Computed values

Calculations on Sc4Pt2PdCu in R-3m with PBEsol+DMFT yield a largest lasting magnetic moment of any d shell in the paramagnetic regime of 0.015 Bohr magnetons, a max. d-shell μ_inst of 0.741 Bohr magnetons and a quasiparticle mass enhancement of 1.003.